First-principles data

compound, symmetry, functional, result
TaNbC2, #166, DFT-PBEsol, unit cell volume (hexagonal axes) 265.8 Å³; number of formula units Z 6; volume per atom 11.07 Å³
SrCaPb2Te4, #10, PET-OMAD-S (machine-learned potential), unit cell volume 271.7 Å³; number of formula units Z 1
Y2Fe8SiGe, #71, DFT (r2SCAN), unit cell volume 351.0 Å³; number of formula units Z 2
LuCr2AlO6, #146, MACE-MPA-0+D3(BJ) (machine-learned potential), unit cell volume (hexagonal axes) 314.4 Å³; number of atoms in the cell 30
Ga2S2Se, #9, DFT-PBEsol, unit cell volume 449.7 Å³; number of atoms in the cell 20
RbCaAs, P4/nmm, r2SCAN+rVV10, unit cell volume 206.3 Å³; number of atoms in the cell 6
PbCdTe2, #156, DFT-PBE, unit cell volume (Z = 1) 166.3 Å³; volume per atom 41.58 Å³
Ga2Ge3Bi5, #6, r2SCAN+rVV10, unit cell volume (80 atoms) 2302 Å³
BaPtAuBiSb, #11, r2SCAN+rVV10, unit cell volume (Z = 2) 259.8 Å³
K2NiF6, #225, r2SCAN+rVV10, unit cell volume (36 atoms) 500.4 Å³
PrRh2B2, #70, DFT (r2SCAN), unit cell volume (40 atoms) 595.6 Å³
hexagonal close-packed Sn, -, DFT (r2SCAN), unit cell volume (2 atoms) 53.55 Å³
Cs3Pu3SnS8, #166, r2SCAN+rVV10, unit cell volume (hexagonal axes) 1395 Å³; number of atoms in the cell 45
InCuTiCl6, P312, DFT (r2SCAN), unit cell volume (Z = 1) 236.7 Å³; volume per atom 26.29 Å³
HfSn2C3, #156, DFT-PBEsol, unit cell volume 95.08 Å³; number of formula units Z 1
Li2Y, #227, DFT-PBEsol, unit cell volume (24 atoms) 551.5 Å³
NbCuGe, #62, DFT (r2SCAN), unit cell volume (12 atoms) 176.6 Å³
CdHgSeTe, #119, DFT-PBE, unit cell volume 1071 Å³; number of formula units Z 8
Cs2MnBr4, #62, r2SCAN+U+rVV10, unit cell volume (Z = 4) 1066 Å³
Sn4Ge9Si3, #156, MACE-MPA-0 (machine-learned potential), unit cell volume 409.0 Å³; number of formula units Z 1
LiMnCrO4, #10, r2SCAN+U, unit cell volume (Z = 1) 69.58 Å³
AsSCl, #14, rev-vdW-DF2, unit cell volume 287.5 Å³; number of atoms in the cell 12; volume per atom 23.96 Å³
Fe2NBr3, #12, r2SCAN+U+rVV10, unit cell volume 611.0 Å³; number of atoms in the cell 24
TaNbSn4, #97, SevenNet-l3i5 (machine-learned potential), unit cell volume (12 atoms) 272.6 Å³; volume per atom 22.72 Å³